Simulation summary

With HSE06@PBE, we obtain for HfPtSi (space group F-43m, #216) ((001) plane strained biaxially by +2.4%, remaining dimensions unchanged) a computed band gap of 1.33 eV. With r2SCAN+rVV10, we obtain for Rb₃LuP₂ (space group Ibam, #72) a formation energy of -0.80 eV per atom. With r²SCAN, we obtain for fergusonite YNbO₄ a density of 5.53 g/cm³, an energy above competing phases of -113 meV/atom and a cohesive energy of 7.12 eV/atom. Experimentally, it has a density of 5.57 g/cm³ (β-fergusonite, calculated from cell). With r²SCAN, we obtain for GdUIr₄ (space group F-43m, #216) a volume of 17.9 Å³ per atom. Calculations on zinc-blende AlP (space group F-43m) (+2% uniaxial strain along [001]) with GGA-PBEsol yield a lowest optical phonon at the zone centre (negative if imaginary) of 428.9 cm⁻¹, a mean lattice thermal conductivity at 300 K of 83.93 W/(m K), a lattice thermal conductivity across the c axis at 300 K of 83.36 W/(m K), a lattice thermal conductivity along the c axis at 300 K of 85.06 W/(m K) and a mean lattice thermal conductivity at 300 K with a single isotope of each element of 83.93 W/(m K). Experimentally, unstrained AlP (F-43m) has a thermal conductivity of 0.9 W/(cm K) (300 K). Experimentally, unstrained AlP (zincblende, F-43m) has a thermal conductivity of 0.9 W/(cm K) and a thermal conductivity of 90 W/(m K) (298 K). Calculations on hcp Hf with PET-OMat-S (machine-learned potential) yield a lowest optical phonon at the zone centre (negative if imaginary) of 73.25 cm⁻¹. With r²SCAN, we obtain for TaRuCo₂ (space group P4/mmm, #123) a formation energy of -0.11 eV per atom. With r²SCAN, we obtain for CeRu₃C (space group Pm-3m, #221) a density of 10.53 g/cm³, a cohesive energy of 6.35 eV/atom and a states at Fermi level of 0.38 per eV per atom. Calculations on Cs₂KIrCl₆ (space group Fm-3m, #225) (element: Cs) with a learned potential, harmonic, on a structure that the potential relaxed and DFT didn't yield a lowest optical phonon at Γ (negative if imaginary) by a learned potential of 30 cm⁻¹, a highest phonon at Γ without the LO shift by a learned potential of 348 cm⁻¹, a lowest phonon among the waves that double the cell (negative if imaginary) by a learned potential of 33 cm⁻¹, a most imaginary phonon (negative, or 0 if there is none) by a learned potential of 0 cm⁻¹, a top of the phonon spectrum by a learned potential of 352 cm⁻¹ and a mean phonon frequency by a learned potential of 145 cm⁻¹. Calculations on TiMo₃ (space group Cmmm, #65) with GGA-PBE (remark: without LO-TO splitting) yield a highest zone-center phonon of 248 cm⁻¹. Calculations on BaSrTiO4 (space group I4mm) with r²SCAN yield a volume of 14.5 Å³ per atom. Calculations on InAgO (space group P-42m) with HSE06 yield a computed band gap of 0.00 eV. With HSEsol, we obtain for NaGaSiS₄ (space group I-4, #82) a computed band gap of 3.94 eV. With r²SCAN, we obtain for CuPtSbS₂ (space group Cmc2₁, #36) a volume of 19.1 Å³ per atom. With r2SCAN+rVV10, we obtain for orthorhombic KBF₄ a density of 2.69 g/cm³, an energy above competing phases of -287 meV/atom and a cohesive energy of 5.08 eV/atom. In the lab, KBF4 (Pnma) shows a density of 2.505 g/cm³ (orthorhombic, 298 K). With r2SCAN+rVV10, we obtain for PbCl2 (space group P63mc) a computed band gap of 3.95 eV. In experiments on PbCl2 (orthorhombic, Pnma), the band gap is 4.88 eV (298 K).